First-principles data

CsH2PO4 (space group P21/m)
functional: r2SCAN0, Reuss's bound, as under hydrostatic pressure
compression modulus: 23 GPa

Zr7ScN8 (space group No. 12)
functional: r2SCAN+rVV10
compression modulus: 262 GPa

Ga2AlSn (space group R-3m)
functional: DFT-r2SCAN
compression modulus: 58 GPa

AlPd5Se (space group No. 123)
functional: DFT-r2SCAN
compression modulus: 149 GPa